Computed values

When Ni₂Se₃ (R-3) (on the lattice of V2Se3) is calculated with PBEsol+DMFT, the largest persistent d-electron local moment in the paramagnet is 0.172 Bohr magnetons, the instantaneous d-shell moment (maximum over sites) is 1.089 Bohr magnetons and the quasiparticle mass renormalisation is 1.242. We ran r²SCAN+rVV10 on ZrB₂(11-20)/t-ZrO₂(001) and found that its shortest distance across the interface is 2.01 Å and its interface dipole potential is -0.83 eV.